Calculated properties

| Compound | Space group | System | Functional | Remark | Result |
|---|---|---|---|---|---|
| La2Sc3Si4 | P21/c | - | r2SCAN | - | plasma frequency 1.84 eV; rms band velocity at the Fermi level 1.86 ×10⁵ m/s; ρ·λ 28.5 ×10⁻¹⁶ Ω m²; plasma frequency along the direction where it is lowest 1.60 eV; Drude plasma energy (maximum over directions) 2.01 eV; resistivity–mean free path product along the best axis 23.8 ×10⁻¹⁶ Ω m² |
| PbBaRb$_2$Br$_6$ | P2$_1$/c | - | r2SCAN+rVV10 | - | convex hull distance ΔE$_{hull}$ 48 meV per atom; cohesive energy (E$_{coh}$) 3.43 eV per atom; volumetric mass density 4.25 g/cc; E$_{form}$ (SOC) -1.816 eV per atom |
| MgZrO$_3$ (magnesium zirconate) | R3c | T/K = 600 | r2SCAN | - | heat-carrier mean free path (median) 20 nm; median phonon group velocity (heat-carrying modes) 4.0 km s⁻¹; median τ of heat-carrying phonons 4.7 ps |
| PdNiCo$_8$ | P4/m | - | r2SCAN, harmonic | - | min ω$_{opt}$(Γ) (r2SCAN, < 0 if imaginary) 113 1/cm; r2SCAN wavenumber of the highest optical mode at Γ excluding the non-analytical term 282 1/cm; ω$_{min}$ at cell-doubling q-points (r2SCAN, negative if imaginary) 63 1/cm; phonon ω$_{min}$ (r2SCAN, negative if imaginary, else 0) 0 1/cm; highest phonon frequency calculated with r2SCAN 290 1/cm; phonon DOS centroid (r2SCAN) 193 1/cm |
| Zn$_2$Ag$_{10}$Ca | Fmmm | - | r2SCAN | - | interband ε$_2$ at 0.5 eV 112; interband ε$_2$ at 0.75 eV 62; interband ε$_2$ at 1 eV 39; interband ε$_2$ at 1.25 eV 24; interband ε$_2$ at 1.5 eV 14; interband ε$_2$ at 2 eV 6.3 |
| Sn$_2$AuAs | R-3m | - | HSE06 | - | calculated band gap 0.0 eV |
| Ag4Au3 | C2/m | - | r2SCAN | - | mean ε2 over 800–2500 nm (interband only, no Drude term) 32 |
| ZnTmCsTe$_3$ | Cmcm | Al-on-Zn substitution (AlZn) | HSE06 | further charges may be stable; 4f levels left out | transition level (+/-) above E$_v$ 2.00 eV; transition level (+/-) below E$_c$ 0.09 eV |
| CsZnScTe2Se | Cmcm | - | r2SCAN+rVV10 | - | hole effective mass along the a axis 0.16 m_e; m*$_h$,∥c 1.8 m_e; b-axis hole mass m$_h$,b 3.9 m_e |
| CrInS$_2$ | Cm | - | r2SCAN | - | density of states effective mass of holes 3.4 m_e; N$_v$ at 300 K 1.6e+20 cm^-3; valence-band separation E$_{v1}$ − E$_{v2}$ within the VBM spin channel 0.15 eV |
| K$_2$Cr$_2$O$_7$ (potassium dichromate(VI)) | C2/c | - | r2SCAN | - | phonon cutoff frequency 1046 1/cm; frequency of the uppermost LO branch as q → 0 1046 1/cm; mean vibrational frequency 373 1/cm; first-moment Debye temperature 715 K; largest phonon band gap 190 1/cm; energy of zero-point lattice vibrations 69.3 meV per atom |
| MoPdPt14 | P4/mmm | - | r2SCAN | - | volume per atom 15 Å³/atom |
| Pt$_2$SnS$_4$Se$_2$ | P3m1 | - | MS2 | - | energy at which optical absorption first reaches 10 per micrometre 1.590 eV; reflectance at 589 nm 44.80 %; index of refraction n for 589 nm light 4.158; extinction coefficient at 589 nm 1.877; index of refraction n for 193 nm light 2.497; extinction coefficient at 193 nm 1.867 |
| stannite copper iron tin sulfide | - | - | r2SCAN and PBEsol+U | signs depend on the cell's orientation | piezoelectric modulus d$_{14}$ 1.6 pC/N; piezoelectric modulus d$_{36}$ 2.1 pC/N |
| MoSi2-type OsAl$_2$(001)/cubic AlSb(100) stack | - | - | r2SCAN+rVV10 | - | interfacial work of separation 1.81 J/m^2; shortest nearest-neighbor distance across the interface 2.71 Å; interfacial dipole -1.54 eV |
| HgYbF$_4$ | P4/mmm | - | r2SCAN | - | magnetic moment at the Yb site 0.69 Bohr magnetons |
| CoSb2O6 | P42/mnm | at 300 K | r2SCAN+U | - | cubic anharmonic force as a percentage of the harmonic force at classical thermal displacements 13; four-phonon scattering as a percentage of all scattering of heat-carrying phonons 4; percentage contribution of tunneling to thermal conductivity 1 |
| In$_2$ZnTeS$_3$ | P1 | p-type conduction | r2SCAN + spin-orbit coupling | - | peak thermoelectric power factor per relaxation time at 300 K 9.2 ×10¹⁰ W/(m K² s); peak thermoelectric power factor per relaxation time at 600 K 27 ×10¹⁰ W/(m K² s); peak thermoelectric power factor per relaxation time at 900 K 41 ×10¹⁰ W/(m K² s) |
| SmCoGa2 | Cmmm | - | r2SCAN | - | formation energy -0.5 eV per atom |
| Ti5Ru4Rh | P4/mmm | - | r2SCAN | - | elastic constant C$_{11}$ 405 GPa; elastic constant C$_{12}$ 139 GPa; elastic constant C$_{13}$ 132 GPa; elastic constant C$_{33}$ 417 GPa; elastic constant C$_{44}$ 88.2 GPa; elastic constant C$_{66}$ 88.9 GPa |
| Al$_9$IrSr | P6$_3$/mmc | - | r2SCAN | - | real part of the dielectric constant at a wavelength of 633 nm -2.7; ε$_2$ at 633 nm 32 |
| AlTi$_3$Mg$_2$S$_8$ | R-3m | neutral Al-on-Ti antisite defect (AlTi), 28-atom supercell | PBEsol+DMFT | - | long-time d-shell moment in the paramagnet (maximum over sites) 0.816 Bohr magnetons; max. instantaneous d moment 1.546 Bohr magnetons |
| beta-Si3N4 | P63/m | Mg on Si's site | r2SCAN with HSE06 band edges | further charges may be stable | 300 K emission peak width (FWHM) for capture of a CBM electron by the -1 charge state 0.67 eV |
| NiPdIO6 | P42nm | - | r2SCAN | - | magnetic moment 0.2 μ_B/atom |
| GaZnScGe | Pmmm | - | r2SCAN | - | elastic constant C$_{11}$ 167 GPa; elastic constant C$_{12}$ 60.0 GPa; elastic constant C$_{13}$ 54.6 GPa; elastic constant C$_{22}$ 146 GPa; elastic constant C$_{23}$ 63.7 GPa; elastic constant C$_{33}$ 110 GPa |
| Cu$_2$Ca$_3$O$_5$ | Immm | T/K = 300 | r2SCAN | - | κ$_{ph}$ 7.8 W/m·K; lattice thermal conductivity without isotope scattering 7.8 W/m·K; lattice thermal conductivity at a grain size of 100 nm 6.0 W/m·K; lattice contribution to the thermal diffusivity 2.7 mm²/s; volumetric specific heat at constant volume 2.84 MJ/(m³ K); C$_v$-weighted anharmonic phonon linewidth as % of frequency 2.4 |
| Ta–Zr–Ti–O glass (13.4 at.% Ta, 13.4 at.% Zr, 4.4 at.% Ti and 68.9 at.% O) | - | - | r2SCAN+rVV10 | a learned potential made the glass | gravimetric density 6.364 g/cc; elastic modulus 110 GPa; mean cationic coordination number ⟨CN⟩ 6.00; mean bond distance 2.040 Å; formation energy -3.32 eV per atom |
| tetragonal Nb$_4$N$_5$(001)/cubic NbN(100) stack | - | - | r2SCAN+rVV10 | - | interfacial work of separation 3.42 J/m^2; shortest nearest-neighbor distance across the interface 2.17 Å; ΔΦ (film relative to the substrate) 0.226 eV |
| BaGaSb | P3m1 | - | r2SCAN | - | volume per atom 32 Å³/atom |
| R-3m Tl2O(0001) on Fd-3m Si(111) | - | - | r2SCAN+rVV10 | - | shortest nearest-neighbor distance across the interface 2.68 Å |
| Ce4As3 | I-43d | - | r2SCAN+rVV10 | - | magnetic moment at the Ce site 1.24 Bohr magnetons; magnetic moment at the As site -0.04 Bohr magnetons |
| CuSr$_2$LiN$_2$ | P4$_2$/mnm | - | r2SCAN shifted to the HSE06 gap | - | refractive index for 589 nm light polarised normal to the c axis 2.80; index of refraction along c at a wavelength of 589 nm 2.84 |